Calculated properties

| Formula | Symmetry | Theory | Result |
|---|---|---|---|
| AgAl5Y6 | Cmmm, orthorhombic | r2SCAN | ρ × λ (worst axis) 28.4 ×10⁻¹⁶ Ω m² |
| AgMoPt2 | P4/mmm, tetragonal | r2SCAN | volume per atom 15.7 A^3/atom |